First-principles data

trigonal Si7C [P3m1] was studied in Tersoff (force field), where its unit cell volume equals 139.7 Å³ and its number of atoms in the cell equals 8.
orthorhombic ordered In0.5Al0.5As [Pmc2_1] was studied in MACE-MPA-0 (machine-learned potential), where its unit cell volume (8 atoms) equals 211.1 Å³.